Calculated properties

## BaZnIn₃(100) surface (space group I4mm, No. 107), 7.1 Å thick
r2SCAN+rVV10 results
computed bandgap: 0.00 eV

## monoclinic Mg2Pt3O8 (space group C2/m), substitutional dysprosium on the platinum site, Wyckoff site 4h, x = 0, y = 0.25, z = 0.5, in equilibrium with the competing phases the compound would decompose into
r2SCAN with HSE06 band edges results
remark: further charges may be stable
E_f(q = 0, EF = E_VBM): 2.48 eV
E_f(q = -1, EF = E_VBM): 3.06 eV

## Ta₄SnC₂Se (space group P-6m2, No. 187), [1-100] axis strained uniaxially by +1.5%
r²SCAN results
⟨ε⊥⟩: -0.424 %

## CaCu₂Si(011) surface (space group Pnma, No. 62)
r²SCAN results
vacuum work function: 2.41 eV

## orthorhombic LiGaSe₂
r²SCAN results
nearest-neighbour Ga–Se distance: 2.40 angstrom
nearest-neighbour Li–Se distance: 2.53 angstrom

## Zr₄CON₂ (space group P2/m, No. 10)
r²SCAN results
formation enthalpy: -1.94 eV per atom

## Nb₂CoPd₉ (space group I4/mmm, No. 139)
r²SCAN results
site magnetic moment (max.): 2.24 μ_B
Js: 0.00 T
magnitude of the spin polarization at the Fermi level: 0.00 %
energy by which FM order is favored over the best competing order: -63 meV per magnetic atom

## V/InGaP₂ (110) stack
r²SCAN results
interface energy E_int: -0.29 J/m2

## Ti₄Mn₃Pt (space group Pmmm, No. 47)
r²SCAN results
shear modulus: 78 GPa

## 2H-WSe₂, Cu_W defect, under the most favorable growth conditions for the defect
r2SCAN+rVV10 with HSE06 band edges results
E_f(q = +1, EF = E_VBM): 3.13 eV
E_f(q = 0, EF = E_VBM): 3.19 eV
E_f(q = -1, EF = E_VBM): 3.87 eV
E_f(q = -2, EF = E_VBM): 4.93 eV
E_f(q = -3, EF = E_VBM): 6.55 eV
E_f(q = -4, EF = E_VBM): 8.59 eV

## CoB (space group Pnma), (210) surface
PET-MAD, on structures that it relaxed and DFT didn't results
remark: on (210), next to B and Co
E_ads(dissociated H₂, adjacent fragments, MLIP//MLIP): -0.80 eV

## BaSiP₂ (space group C2/c, No. 15)
r2SCAN+rVV10 results
computed hydrostatic deformation potential of the lowest direct gap (dE/d ln V): 0.36 eV
bulk modulus B: 60.0 GPa

## GaN, (P_N + Mn_Ga) complex
r²SCAN results
binding energy of the complex (Mn_Ga[+2] + P_N[0] -> (Mn_Ga–P_N)[+2], positive = bound): 0.85 eV
binding energy of the complex (Mn_Ga[+1] + P_N[0] -> (Mn_Ga–P_N)[+1], positive = bound): 0.86 eV
binding energy of the complex (Mn_Ga[0] + P_N[0] -> (Mn_Ga–P_N)[0], positive = bound): 0.68 eV
binding energy of the complex (Mn_Ga[−1] + P_N[0] -> (Mn_Ga–P_N)[−1], positive = bound): 0.03 eV

## HfTi3C2N2 (space group R-3m)
HSE12 results
near-Fermi-level density of states (DOS, window half-width ≈ 0.4 eV): 0.238 states/eV per atom

## Au₂NiSn (space group R3m, No. 160)
BEEF-vdW results
near-Fermi-level density of states (DOS, window half-width ≈ 0.2 eV): 0.588 states/eV per atom
average Fermi velocity: 5.605 10⁵ m/s

## amorphous Si95Li5 oxide
r2SCAN+rVV10 results
remark: a learned potential made the glass
material density: 2.250 g/cc
Young modulus: 67.443 GPa
mean cation coordination number: 3.976
average distance between bonded atoms: 1.636 angstrom
energy of formation ΔEf: -2.947 eV per atom

## Nb₂Rh₉Zn (space group P4/mmm, No. 123)
r²SCAN results
Nb 4d PDOS at EF (states/eV/Nb atom): 0.44
Rh 4d PDOS at EF (states/eV/Rh atom): 0.69
Zn 3d PDOS at EF (states/eV/Zn atom): 0.030

## C₇H₁₀O₄S₂ (space group Cc, No. 9)
r2SCAN+rVV10 results
electron effective mass along [100]: 3.0 mₑ
electron effective mass along the b axis: 6.6 mₑ
conduction-band effective mass normal to the (001) plane: 25 mₑ

## K₄Ac₃PuTe₈ (space group R-3m, No. 166)
r2SCAN+rVV10 results
plutonium 5f occupation number per atom: 5.3
occupied Pu 5f band centre relative to the VBM: -0.63 eV
tellurium 5s occupation number per atom: 1.7
occupied Te 5s band centre relative to the VBM: -9.88 eV
tellurium 5p occupation number per atom: 4.7
occupied Te 5p band centre relative to the VBM: -1.49 eV

## SrMoF₆ (space group C2/m, No. 12)
LDA results
remark: doubtful: it includes the strain energy of another functional's geometry
formation enthalpy: -3.40 eV per atom

## Ti₂Nb₃Mo₄ (space group P-3m1, No. 164)
r²SCAN results
D_calc: 8.51 g/cc
energy relative to competing phases: 22 meV per atom
cohesive energy: 5.78 eV per atom
total density of states (TDOS) at EF: 1.05 per eV per atom

## Sc₆CoAg₂ (space group Amm2, No. 38)
r²SCAN results
Js: 0.12 T
DOS spin polarization at EF: 8 %

## KBe₂CrF₈ (space group R-3, No. 148)
r2SCAN+U results
average volume per atom: 12.6 Å³ per atom

## NbWMn₄(10-10) surface (space group P-3m1, No. 164), 4.1 Å thick
r²SCAN results
remark: doubtful
computed bandgap: 0.00 eV